Compound, Symmetry, Theory, Remark, Result
zinc beryllium selenide (ZnBe4Se5), No. 36, r²SCAN+rVV10, -, net moment 0.00 μB/formula unit
manganese platinum sulfide (MnPtS4), No. 12, rev-vdW-DF2, other calculations of this phase find no net moment, magnetic moment 2.80 μB per formula unit
Ti-Mn-Fe-Pt compound TiMnFePt, No. 216, optPBE-vdW, another spin order may be lower, magnetic moment per formula unit 4.95 μB
Gd-Pd-Rh-In compound Gd3Pd5RhIn3, No. 44, r2SCAN, another spin order may be lower, net magnetic moment 21.81 μB per formula unit
copper magnesium iridium oxide (CuMg2IrO6), No. 14, r2SCAN, -, magnetic moment 0.00 μB per formula unit
chromium rhodium arsenide (CrRhAs), No. 189, r2SCAN, -, total magnetic moment 0.00 μB per formula unit
SrNiSb2O6, No. 146, r²SCANh, another spin order may be lower, magnetic moment 2.0 μB per formula unit
barium copper germanide (BaCuGe3), No. 107, r2SCAN, -, magnetic moment 0.00 μB/formula unit
TiTaNbMo2Tc2, R3m, r2SCAN, -, net moment per formula unit 0.00 μB
barium ruthenium titanium oxide (Ba2RuTiO6), No. 123, r2SCAN, doubtful; another spin order may be lower, net moment per formula unit 2.03 μB
calcium chromium germanide (CaCr6Ge6), No. 38, r2SCAN, -, net magnetic moment 0.00 μB/formula unit
NiPtSi, Pnma, r2SCAN, -, magnetic moment 0.00 μB/formula unit
FePt2, I4/mmm, PBEsol, -, magnetic moment 3.56 μB/formula unit
Ca5Si2N6, C2/m, r2SCAN, -, magnetic moment 0.00 μB/formula unit
ZnBe2N2, P2/m, r2SCAN, -, magnetic moment per formula unit 0.00 μB
lithium cobalt iron sulfide (Li4CoFeS4), No. 8, r2SCAN, -, total magnetic moment 0.00 μB per formula unit
Eu-In-Al compound Eu2InAl3, No. 166, LDA, another spin order may be lower, magnetic moment 13.89 μB per formula unit
Sc2Ir4PtAlB2, No. 127, r2SCAN, -, total spin moment 0.00 μB/formula unit
cesium palladium bismuth sulfide (CsPd5BiS2), No. 38, r²SCAN+rVV10, -, magnetic moment 0.00 μB/formula unit
Ru2Co3Au3, P4mm, RPBE, another spin order may be lower, total magnetic moment per formula unit 7.93 Bohr magnetons
magnesium vanadium oxide (Mg2VO3), No. 12, AM05, -, net moment 0.00 μB/formula unit
beta-PdBi, -, r2SCAN, -, magnetic moment per formula unit 0.00 μB
L12 MnNi3, -, r2SCAN, -, magnetic moment per formula unit 5.6 μB
Cr-Pd-In compound CrPd6In, No. 123, r2SCAN, -, total magnetic moment 0.00 μB per formula unit
OsSiSe, No. 14, r2SCAN, -, magnetic moment 0.00 μB per formula unit
sodium barium tin telluride (Na2BaSnTe4), No. 121, HSEsol, -, total magnetic moment per formula unit 0.00 μB
Mn4GeS2, No. 139, r2SCAN, -, magnetic moment per formula unit 0.00 μB
Sc-Mn-Ga compound ScMn2Ga5, No. 139, r2SCAN, -, magnetic moment 0.00 μB per formula unit
SnGeTe2, No. 8, r²SCANh, -, total spin moment 0.00 μB/formula unit
orthorhombic LaYO3, Pnma, r2SCAN, -, magnetic moment per formula unit 0.00 μB
V3Se2Te4, No. 156, rev-vdW-DF2, other calculations of this phase find no net moment, magnetic moment per formula unit 2.52 μB
Hf2TiN2, Immm, r2SCAN, -, total magnetic moment 0.00 μB/formula unit